DFT results

When Zr5Sb3 (P63/mcm) is calculated with r2SCAN, the density is 7.54 g/cm^3, the E$_{hull}$ (compound itself excluded from the hull) is 10 meV atom⁻¹, the cohesive energy (E$_{coh}$) is 5.26 eV/atom and the total density of states (TDOS) at E$_F$ is 0.70 per eV per atom.